Calculated properties

* WRh2Pd4 [No. 12]: r²SCAN energy above the convex hull 62 meV per atom, cohesive energy 5.13 eV/atom, density of states at the Fermi level 0.69 per eV per atom, bare linear specific-heat coefficient γb 11.41 mJ/(mol K²), crystallographic density Dx 13.28 g/cm3, formation enthalpy with spin-orbit coupling -0.086 eV/atom
* Hf2AuAl [P4/mmm]: r²SCAN energy above the convex hull 96 meV per atom, cohesive energy 5.37 eV/atom, density of states at the Fermi level 0.76 per eV per atom, bare linear specific-heat coefficient γb 7.20 mJ/(mol K²), crystallographic density Dx 12.85 g/cm3, formation enthalpy with spin-orbit coupling -0.449 eV/atom
* LaMg6Ag4 [No. 187]: r²SCAN energy above the convex hull 21 meV per atom, cohesive energy 2.53 eV/atom, density of states at the Fermi level 0.51 per eV per atom, bare linear specific-heat coefficient γb 13.3 mJ/(mol K²), crystallographic density Dx 5.00 g/cm3
* Hf2NiN [No. 63]: r²SCAN energy above the convex hull 91 meV per atom, cohesive energy 6.67 eV/atom, density of states at the Fermi level 0.52 per eV per atom, bare linear specific-heat coefficient γb 4.88 mJ/(mol K²), crystallographic density Dx 12.79 g/cm3, formation enthalpy with spin-orbit coupling -1.127 eV/atom